First-principles data

Compound & Space group & Theory & Electron effective mass in a direction tilted 2 degrees from the perpendicular to the ab plane [m0] & Electron effective mass me* along the b direction [m0] & Effective mass of electrons at an angle of 2° to the crystallographic a axis [m0] \\
\hline
LiRa3IrO6 (lithium radium iridium oxide) & C2/c & r2SCAN meta-GGA & 5.4 & 17 & 22 \\